First-principles data

- ZnBe3Te4 in #215: r2SCAN (remark: signs depend on the cell's orientation) second harmonic generation (SHG) coefficient d14 15.8 pm/V
- Rb5LiO2Te in #123, point defect H_i, in the growth that favours it most: r²SCAN+rVV10 with HSE06 band edges formation energy ΔE_f with the Fermi level at the center of the bandgap 0.06 eV
- wittichenite (BiCu3S3), point defect Vac_Cu, site 4a at 0.13 0.36 0.91, in the growth that favours it most: r²SCAN with HSE06 band edges formation energy ΔE_f with the Fermi level at the center of the bandgap 0.07 eV
- NbWMo4 in #65: r2SCAN main component V_zz of the EFG tensor at Nb 0.52 ×10²¹ V/m², η_Q(Nb) 0.49, magnitude of e²qQ/h at the Nb site 3.99 MHz, highest Nb NQR frequency 0.652 MHz, main component V_zz of the EFG tensor at W 2.57 ×10²¹ V/m², η_Q(W) 0.40
- Na6Mn3Br14 in #143: r²SCAN+U+rVV10 net magnetization 0.57 μB/atom
- Au(111) [Fm-3m]/BaS(100) [Fm-3m] interface, lattice match 2: r²SCAN+rVV10 smallest cross-interface atomic separation 2.61 Å, interfacial dipole shift 1.99 eV
- CaMoO4(001) [I41/a]/Lu2O3(100) [Ia-3] heterostructure: r²SCAN+rVV10 with HSE06 band edges valence band lineup (CaMoO4 measured from Lu2O3) -0.800 eV, conduction band lineup (CaMoO4 measured from Lu2O3) -1.70 eV
- Sr2AuGa7 in P4mm: r2SCAN absorption cross section per unit volume of a small sphere in water from 400 to 700 nm 13 μm²/μm³, absorption cross section per unit volume of a small sphere in water from 700 to 1350 nm 5.5 μm²/μm³
- Ti8C4O3 in #12: PBEsol+DMFT largest screened d-shell local moment in the paramagnetic phase 0.096 Bohr magnetons, largest equal-time local magnetic moment of any d shell 1.532 Bohr magnetons
- La4Ga2Ge5 in #10: r2SCAN imaginary part of the interband dielectric function at 3 eV 14, imaginary part of the interband dielectric function at 5 eV 8.9
- Y2Be2FeSi2O10 in #14: r²SCAN+U and HSE06 low-frequency dielectric constant 10.3
- Pt2CuZn3 in #164: r2SCAN absorption cross section per unit volume of a small sphere in water from 400 to 700 nm 31 μm²/μm³, absorption cross section per unit volume of a small sphere in water from 700 to 1350 nm 1.8 μm²/μm³
- WMo2N in #51: r2SCAN theoretical density 12.38 g/cm^3, energy relative to the most stable decomposition products 86 meV/atom, atomization energy per atom 6.19 eV atom⁻¹, total density of states (TDOS) at E_F 0.54 per eV per atom
- CdCl2(0001) [R-3m]/TiS3(001) [P21/m] interface, lattice match 2: r²SCAN+rVV10 work of separation 0.251 J m-2, smallest cross-interface atomic separation 3.55 Å, interfacial dipole shift 0.0139 eV
- CaEuP2O7 in #2: r2SCAN avg. Bader charge (Ca) 1.66 e, avg. Bader charge (Eu) 1.68 e, avg. Bader charge (P) 3.87 e, avg. Bader charge (O) -1.58 e
- C6H12N2O8S3Zn in #4: r²SCAN+rVV10 ∂E_g/∂p -47.4 meV/GPa, calculated V(dE_g/dV) 1.06 eV, calculated hydrostatic deformation potential of the lowest direct gap (dE/d ln V) 1.11 eV, bulk modulus (K) 22.4 GPa
- HfMn2Ga4 in #139: r2SCAN magnitude of e²qQ/h at the Mn site 44.4 MHz, highest Mn NQR frequency 13.3 MHz, main component V_zz of the EFG tensor at Ga 4.15 ×10²¹ V/m², η_Q(Ga) 0.49, magnitude of e²qQ/h at the Ga site 17.2 MHz, highest Ga NQR frequency 8.92 MHz
- EuPt2Si2 in I4/mmm: r2SCAN formation energy per atom -1.00 eV atom⁻¹
- CsMgAgTe2 in #119: PBEsol calculated smallest direct gap 1.637 eV
- Na4Y2ScInTe8 in C2/m: MACE-MPA-0 (machine-learned potential) shear modulus (VRH average) 15.44 GPa, isotropic Young's modulus in the Voigt–Reuss–Hill (VRH) scheme 38.66 GPa, Hill-averaged Poisson ratio 0.252, v_L (polycrystal) 3.117 km s⁻¹, S-wave velocity of the polycrystalline material 1.795 km s⁻¹, Debye temperature Θ_D from the average sound velocity 188.1 K
- Au6Zn2Ge in C2/m: r2SCAN NN Au–Ge separation 2.61 Å, NN Au–Zn separation 2.70 Å
- MnAu4Mg3 in I4/mmm: SevenNet-l3i5 (machine-learned potential) volume per atom 17.9 Å3/atom
- Sr2ZnSbO6 in #87: r2SCAN volume per atom 12.7 Å3/atom
- La5Ni2Al in #140: r2SCAN average Bader volume of La 27.3 Å³, average Bader volume of Ni 23.9 Å³, average Bader volume of Al 35.5 Å³
- chalcopyrite lithium gallium telluride in #122: G0W0 with spin-orbit coupling calculated band gap 2.71 eV [lab value: band gap = 2.31 eV (chalcopyrite)]
- Zr2NbSb in #40: PBEsol formation energy per atom -0.39 eV atom⁻¹
- NbCo4Ru in #216: r2SCAN real part of the dielectric constant at a wavelength of 633 nm 1.6, imaginary relative permittivity (2nk) at 633 nm 28
- BiOS in #64: r2SCAN theoretical density 7.76 g/cm^3, energy relative to the most stable decomposition products 123 meV/atom, atomization energy per atom 3.52 eV atom⁻¹
- amorphous Fe36Co32Ta20W12: r2SCAN (remark: a learned potential made the glass) harmonic heat capacity at 100 K 0.156 J/(g K), harmonic heat capacity at 150 K 0.200 J/(g K), harmonic heat capacity at 200 K 0.222 J/(g K), harmonic heat capacity at 250 K 0.233 J/(g K), harmonic heat capacity at 300 K 0.240 J/(g K), harmonic heat capacity at 400 K 0.247 J/(g K)
- P21/c SrNb2O6(010) on I-42d CuInS2(110): r²SCAN+rVV10 work of separation 0.542 J m-2, smallest cross-interface atomic separation 2.19 Å, interfacial dipole shift -1.29 eV
- AlSe (aluminum monoselenide) in #194: AMSET without the carriers' screening of phonons (r²SCAN's bands fitted to HSE06's, with spin-orbit coupling) fraction of hole scattering due to polar phonons in the pure crystal at 600 K 79 %, p-type power factor anisotropy at 600 K (AMSET, best-axis peak over worst-axis value at the same doping) 5.2, maximum p-type power factor along the best axis at 600 K from AMSET 16.5 μW/(cm K²), AMSET electrical conductivity at 600 K for a hole concentration of 10¹⁹ cm⁻³ 27 S/cm, μ_p from AMSET at 600 K and 10¹⁹ holes/cm³ 17 cm²/(V s)
- Mg6Pd16Si7 in Fm-3m: r2SCAN absorption cross section per unit volume of a small sphere in water from 400 to 700 nm 24 μm²/μm³, absorption cross section per unit volume of a small sphere in water from 700 to 1350 nm 4.3 μm²/μm³